Calculated properties

IrMnCa2Si2 (P-4m2) was studied in DFT-r2SCAN, where its unit cell volume equals 118.6 Å³, its number of formula units Z equals 1 and its volume per atom equals 19.77 Å³.

PtY3 (Pnma) was studied in DFT-r2SCAN, where its volume of the conventional unit cell equals 448.6 Å³ and its number of atoms in the cell equals 16.